CaCNP in R3m | revPBE | cell volume V (hexagonal axes) 257.9 Å³ | number of formula units Z 3
zinc-blende ZnSe in F-43m | PET-MAD-S 1.6 (machine-learned potential) | cell volume V 181.9 Å³ | number of atoms in the cell 8 | volume per atom 22.73 Å³
AgInS2 in Ama2 | PET-OMAD-S (machine-learned potential) | cell volume V (32 atoms) 768.1 Å³
tetragonal SrTiO3 | DFT (PBEsol) | cell volume V 235.2 Å³ | number of formula units Z 4
TiAgGe2 in P4/nmm | HSE03 | cell volume V (8 atoms) 132.2 Å³ | volume per atom 16.53 Å³
Pd2AuZn in P4/mmm | r2SCAN meta-GGA | cell volume V 60.96 Å³ | number of formula units Z 1
SrAl2ZrO6 in P-1 | r2SCAN meta-GGA | cell volume V 268.4 Å³ | number of atoms in the cell 20
Ba2TiSnO6 in Fm-3m | r2SCAN meta-GGA | cell volume V (Z = 4) 537.0 Å³
Zn8Ge8Te8SO47 in P1 | PBE0 | cell volume V (Z = 1) 794.2 Å³
Ge3ZrO8 in P-42m | r2SCAN meta-GGA | cell volume V 122.3 Å³ | number of formula units Z 1
CeFeBr6 in P-31m | r2SCAN+U+rVV10 | cell volume V (Z = 1) 254.2 Å³
TaMo in I41/amd | PET-OMat-S (machine-learned potential) | cell volume V (16 atoms) 270.4 Å³
SrAg2S2 in I4/mmm | r2SCAN meta-GGA | cell volume V 214.6 Å³ | number of formula units Z 2
LaMnRuP2 in I-4m2 | r2SCAN meta-GGA | cell volume V 177.0 Å³ | number of formula units Z 2
Sc5SeS5 in C2/m | r2SCAN meta-GGA | cell volume V 431.9 Å³ | number of formula units Z 2
PdAu2In2 in R-3m | r2SCAN meta-GGA | cell volume V (hexagonal axes) 276.0 Å³ | number of atoms in the cell 15